Formula; Space group; Case; Method; Result
rhombohedral yttrium bismuth nickel oxide YBiNi2O6; R3, No. 146; -; r2SCAN+U; calculated non-polar reference's band gap 1.63 eV
tetragonal bismuth vanadium oxide BiVO4; P-4, No. 81; He in an interstitial position; r2SCAN; "binding energy of one added He atom -0.51 eV; volume that one added He atom takes up 16.9 Å³; change of the cell's net moment with one He atom added 0.00 μB"
tetragonal ytterbium ruthenium phosphide YbRu2P2; I4/mmm, No. 139; -; r2SCAN; states at Fermi level with spin-orbit coupling 0.75 per eV per atom
cubic cesium strontium mercury fluoride Cs2SrHgF6; Fm-3m, No. 225; -; r2SCAN shifted to the HSE06 gap; "onset of direct absorption at 10 per μm 7.18 eV; direct absorption at 589 nm 0.00 per μm; efficiency of an ideal solar cell 0.5 μm thick by direct absorption 0.0 %"
orthorhombic Ir-Ag-Ru compound Ir2AgRu4; Imm2, No. 44; at 2 GPa; vdW-DF3-opt2; density of states within about 0.2 eV of the Fermi level 0.994 states/eV per atom
orthorhombic K-Pt-In compound KPt2In5; Immm, No. 71; -; r2SCAN; formation energy -0.46 eV/atom
orthorhombic yttrium copper hafnium sulfide YCuHfS4; Imma, No. 74; -; r2SCAN; "elastic constant (C44) 40.9 GPa; elastic constant (C55) 44.6 GPa; elastic constant (C66) 28.0 GPa"
rhombohedral AlYB2O6; R-3, No. 148; -; PBEsol+SOC; mean electron effective mass 1.40 m_e